Calculated properties

With r2SCAN, we obtain for NbZrBaRbO₆ (space group F-43m) a volume of the conventional unit cell of 562.4 Å³ and a number of formula units Z of 4.

With PBE+D3, we obtain for c-BAs a volume of the conventional unit cell of 110.2 Å³ and a number of formula units Z of 4.

Calculations on CdPrCsTe₃ (space group Cmcm) with r²SCAN+rVV10 yield a unit-cell volume of 929.5 Å³ and a number of formula units Z of 4.

With r²SCAN+U, we obtain for CuGeO₃ (space group Pnma) a conventional cell volume of 213.0 Å³, a number of atoms in the cell of 20 and a volume per atom of 10.65 Å³.

Calculations on CoPd2Al3 (space group P4/mmm) with HISS (remark: doubtful: it relaxed to a cell whose proportions differ from the given one's by over 8%) yield a volume of the unit cell (6 atoms) of 81.44 Å³.

With r²SCAN+rVV10, we obtain for Rb₃As₇ (space group R3m) a cell volume (hexagonal axes) of 1094 Å³ and a number of atoms in the cell of 30.

With BEEF-vdW, we obtain for AgPd₃Zr₂ (space group P4mm) a volume of the unit cell (Z = 1) of 109.3 Å³.

Calculations on In₂SiPo (space group I-42d) with HSE06+D3 yield a unit cell volume (16 atoms) of 507.5 Å³.

With r2SCAN, we obtain for Re₂MgN₄ (space group P6₃/mmc) a volume of the unit cell (Z = 4) of 319.2 Å³.

Calculations on TiZrSe₄ (space group I-4m2) with PET-MAD-S 1.6 (machine-learned potential) yield a cell volume of 291.6 Å³ and a number of formula units Z of 2.

Calculations on RhCeAs (space group Pnma) with optB88-vdW yield a cell volume V of 244.0 Å³ and a number of atoms in the cell of 12.

With r2SCAN, we obtain for VFeRbO₄ (space group I-4) a unit cell volume (Z = 2) of 254.4 Å³ and a volume per atom of 18.17 Å³.

Calculations on V4Au2C3 (space group P-3m1) with r2SCAN yield a cell volume V (9 atoms) of 102.7 Å³ and a volume per atom of 11.41 Å³.

Calculations on Ru₂TiGe (space group Fm-3m) with OFR2 yield a unit-cell volume of 218.6 Å³ and a number of formula units Z of 4.

Calculations on CuH₂S₂O₈ (space group P2₁/c) with r²SCAN+U+rVV10 yield a unit cell volume of 279.8 Å³, a number of formula units Z of 2 and a volume per atom of 10.76 Å³.

With vdW-DF-C09, we obtain for SnZnCu₂O₄ (space group P4mm) (remark: doubtful: it relaxed to a cell whose proportions differ from the given one's by over 8%) a volume of the conventional unit cell (8 atoms) of 105.5 Å³.

Calculations on InPdCa₂ (space group P4/mmm) with rev-vdW-DF2 yield a unit cell volume of 99.28 Å³ and a number of formula units Z of 1.

Calculations on Ta5W3 (space group Im-3m) with r2SCAN yield a cell volume (Z = 2) of 273.4 Å³.

With BEEF-vdW, we obtain for ZnCuNiLu (space group R3m) a cell volume (hexagonal axes, 12 atoms) of 200.4 Å³.

Calculations on Zn₃Hg₂Te₅ (space group C2) with r2SCAN yield a unit-cell volume of 621.6 Å³ and a number of formula units Z of 2.

With r2SCAN, we obtain for CuAu-ordered Ga₀.₅Al₀.₅N a volume of the unit cell of 43.64 Å³ and a number of atoms in the cell of 4.

Calculations on NiCuCs₂O₄ (space group P4₂/m) with r²SCAN+U yield a unit cell volume of 279.5 Å³ and a number of atoms in the cell of 16.

With r2SCAN, we obtain for NiNaRbP₂ (space group Cmcm) a unit cell volume of 443.2 Å³ and a number of atoms in the cell of 20.

With PBEsol, at 300 K with vibrations, on the crystal relaxed again in that, we obtain for K (space group Im-3m) a cell volume V of 150.5 Å³ and a number of atoms in the cell of 2.

With MACE-MPA-0 (machine-learned potential), we obtain for PtCo3GeSi3 (space group Pm) a unit cell volume (Z = 1) of 103.8 Å³.

With PBE, we obtain for Sn₅Ge₄Pb (space group R3m) a cell volume V (hexagonal axes) of 981.1 Å³ and a number of atoms in the cell of 30.

With r²SCAN+U+rVV10, we obtain for CuCdCl4·4H2O (space group P-1) a volume of the unit cell (Z = 1) of 220.3 Å³.

With r2SCAN, we obtain for Co₃YbP₂ (space group Pmmn) a unit cell volume of 458.3 Å³ and a number of atoms in the cell of 36.

With r2SCAN, we obtain for defect chalcopyrite Ga₂ZnSe₄ (space group I-4) a volume of the conventional unit cell (14 atoms) of 338.6 Å³.

Calculations on rhombohedral Al₄C₃ (space group R-3m) with PBE yield a volume of the conventional unit cell (hexagonal axes, 21 atoms) of 245.1 Å³.

Calculations on RuIrNi2Al4 (space group R-3m) with PBEsol yield a unit cell volume (hexagonal axes, Z = 3) of 302.4 Å³.

With HSE06, we obtain for GaCu₆Ge (space group P-6m2) a volume of the unit cell of 101.3 Å³ and a number of formula units Z of 1.